Simulation summary

Calculations on tetragonal CaBePF (space group P4/nmm) with r2SCAN meta-GGA yield a convex hull distance ΔE_hull of 0.0 meV atom⁻¹, a cohesive energy Ec of 4.67 eV/atom and a density of 2.82 g/cm3.
Calculations on monoclinic C2H6FeO6 (space group P2_1/c) with r²SCAN+U+rVV10 yield a convex hull distance ΔE_hull of 84 meV atom⁻¹ and a density of 2.14 g/cm3.